DFT results

Pd7GaAs2Te2 (I4/mmm) / r2SCAN meta-GGA / permittivity at 633 nm (ε1): -15 / permittivity at 633 nm (ε2): 24
NbCoNiZn (F-43m) / r2SCAN meta-GGA / permittivity at 633 nm (ε1): 2.5 / permittivity at 633 nm (ε2): 35
TaNb2Ru (P4/mmm) / r2SCAN meta-GGA / permittivity at 633 nm (ε1): -2.8 / permittivity at 633 nm (ε2): 26
Ta3RuAl2C (Fd-3m) / r2SCAN meta-GGA / permittivity at 633 nm (ε1): 4.2 / permittivity at 633 nm (ε2): 23
ErNiB4 (Pbam) / r2SCAN meta-GGA / permittivity at 633 nm (ε1): 3.1 / permittivity at 633 nm (ε2): 12
Cu6ScO8Cl (Fm-3m) / r2SCAN meta-GGA / permittivity at 633 nm (ε1): 6.2 / permittivity at 633 nm (ε2): 5.5
La2ZrAg (P4/mmm) / r2SCAN meta-GGA / permittivity at 633 nm (ε1): -12 / permittivity at 633 nm (ε2): 19
LaNi4As2 (R-3m) / r2SCAN meta-GGA / permittivity at 633 nm (ε1): 1.8 / permittivity at 633 nm (ε2): 14
ScZr2Zn (Immm) / r2SCAN meta-GGA / permittivity at 633 nm (ε1): -1.3 / permittivity at 633 nm (ε2): 23
HfCuZn11 (C2/m) / r2SCAN meta-GGA / permittivity at 633 nm (ε1): 0.16 / permittivity at 633 nm (ε2): 24
Sr2Ir3Sn (R-3m) / r2SCAN meta-GGA / permittivity at 633 nm (ε1): -13 / permittivity at 633 nm (ε2): 18
HfZrRh2Cu2In2 (P-4m2) / r2SCAN meta-GGA / permittivity at 633 nm (ε1): 5.2 / permittivity at 633 nm (ε2): 9.7
MgPtGa4 (Cmcm) / r2SCAN meta-GGA / permittivity at 633 nm (ε1): -6.2 / permittivity at 633 nm (ε2): 30
Mg5In2Si2 (Cmce) / r2SCAN meta-GGA / permittivity at 633 nm (ε1): -11 / permittivity at 633 nm (ε2): 26
Ca8AuGa2 (C2/m) / r2SCAN meta-GGA / permittivity at 633 nm (ε1): -5.7 / permittivity at 633 nm (ε2): 12
La2Ni4ZnAs3 (P-4m2) / r2SCAN meta-GGA / permittivity at 633 nm (ε1): 2.4 / permittivity at 633 nm (ε2): 12